Computed values

r2SCAN gives Dion–Jacobson CsBa$_2$Nb$_3$O$_{10}$ a cell volume V (Z = 1) of 249.6 Å³.

PBEsol gives Ba3ZnN2O in P4/mmm a cell volume V (7 atoms) of 149.8 Å³.

r2SCAN+U gives KFePdF6 in P42/mmc a cell volume V of 273.6 Å³ and a number of formula units Z of 2.

PBE predicts that Pt$_5$ZnAs in P4/mmm has a cell volume V of 112.5 Å³ and a number of formula units Z of 1.

LDA gives Cu$_3$F$_2$Br$_4$ in I4/mmm a cell volume V (18 atoms) of 382.5 Å³.

r2SCAN+D4 predicts that PSCl in Cc has a cell volume V of 328.8 Å³ and a number of atoms in the cell of 12.

r2SCAN gives BeCd$_3$S$_4$ in I$\bar{4}$2m a cell volume V of 352.8 Å³ and a number of atoms in the cell of 16.

r2SCAN+rVV10 gives Ga2GeTe in P-4m2 a cell volume V (Z = 1) of 104.4 Å³.

PBEsol gives TiNbC$_2$ in Fd$\bar{3}$m a cell volume V (64 atoms) of 669.4 Å³ and a volume per atom of 10.46 Å³.

r2SCAN+rVV10 gives W$_9$Se$_{13}$S$_{17}$ in P1 a cell volume V (39 atoms) of 884.9 Å³.

PBE predicts that NdPt5 in P6/mmm has a cell volume V of 112.5 Å³ and a number of atoms in the cell of 6.

r2SCAN gives WRe3P6Sb2 in Cm a cell volume V of 395.8 Å³ and a number of atoms in the cell of 24.